Computed values

Fe2Ir3 in #166, 193Ir Mössbauer spectrum by r²SCAN => ⟨δ⟩ relative to Ir metal 0.43 mm/s
Zr3MnIr2 in Cmmm, 193Ir Mössbauer spectrum by r²SCAN => ⟨δ⟩ relative to Ir metal 1.71 mm/s
Ce2Ir5B2 in #166, 193Ir Mössbauer spectrum by r²SCAN => ⟨δ⟩ relative to Ir metal 0.42 mm/s
Ca3Ir4Ge4 in #71, 193Ir Mössbauer spectrum by r²SCAN => ⟨δ⟩ relative to Ir metal 0.22 mm/s
VW5Ir6 in #71, 193Ir Mössbauer spectrum by r²SCAN => ⟨δ⟩ relative to Ir metal 0.86 mm/s
Hf4NbIr3 in #139, 193Ir Mössbauer spectrum by r²SCAN => ⟨δ⟩ relative to Ir metal 1.27 mm/s
Zr3Ir6Si5 in #59, 193Ir Mössbauer spectrum by r²SCAN => ⟨δ⟩ relative to Ir metal 0.22 mm/s
VCoIr6 in P4/mmm, 193Ir Mössbauer spectrum by r²SCAN => ⟨δ⟩ relative to Ir metal 0.57 mm/s
Ir6Ga5Al in #71, 193Ir Mössbauer spectrum by r²SCAN => ⟨δ⟩ relative to Ir metal -1.18 mm/s
Nb4WIr5 in #123, 193Ir Mössbauer spectrum by r²SCAN => ⟨δ⟩ relative to Ir metal 1.03 mm/s